Simulation summary

| compound | symmetry | functional | result |
|---|---|---|---|
| Ir₃VY₂ | R-3m | PBEsol+SOC | ΔSC 0.018 meV; London penetration length 56 nm; coherence length 3600 nm; electronic specific heat coefficient γ including electron-phonon enhancement 13 mJ/(K² mol of formula units); N(EF) for both spins 0.66 per eV per atom; unscreened plasma energy ħω_pl 4.1 eV |
| WRh3 | P63/mmc | PBEsol+SOC | ΔSC 0.033 meV; London penetration length 52 nm; coherence length 1700 nm; electronic specific heat coefficient γ including electron-phonon enhancement 10 mJ/(K² mol of formula units); N(EF) for both spins 0.78 per eV per atom; unscreened plasma energy ħω_pl 4.4 eV |
| Ir₂B₃ | P6₃/mmc | PBEsol+SOC | ΔSC 0.46 meV; relative width of the superconducting gap distribution 38 %; London penetration length 63 nm; coherence length 150 nm; electronic specific heat coefficient γ including electron-phonon enhancement 4.3 mJ/(K² mol of formula units); N(EF) for both spins 0.22 per eV per atom |
| PdHf₂Sb₃ | P-4m2 | PBEsol+SOC | ΔSC 0.17 meV; relative width of the superconducting gap distribution 41 %; London penetration length 66 nm; coherence length 400 nm; electronic specific heat coefficient γ including electron-phonon enhancement 10 mJ/(K² mol of formula units); N(EF) for both spins 0.47 per eV per atom |
| shandite Sn₂Ni₃S₂ | - | r²SCAN | ΔSC 0.026 meV; London penetration length 69 nm; coherence length 2500 nm; electronic specific heat coefficient γ including electron-phonon enhancement 9.2 mJ/(K² mol of formula units); N(EF) for both spins 0.41 per eV per atom; unscreened plasma energy ħω_pl 3.3 eV |
| ZrGeSb | P4/nmm | r²SCAN | ΔSC 0.023 meV; London penetration length 52 nm; coherence length 4800 nm; electronic specific heat coefficient γ including electron-phonon enhancement 3.0 mJ/(K² mol of formula units); N(EF) for both spins 0.32 per eV per atom; unscreened plasma energy ħω_pl 4.5 eV |